Computed values

formula; functional; remark; mass density ρ_m [g/cm³]; formation energy per atom (E_form) [eV/atom]
amorphous Ni64Zr20Ta16; r2SCAN; a learned potential made the glass; 10.063; -0.261